B₂PSb (P4̄m2, tetragonal), at 8 GPa
functional: rSCAN
hole eff. mass (directional harmonic avg.): 0.230 m0

KSi (P-43n)
functional: DFT (r2SCAN)
heat of formation: -0.14 eV/atom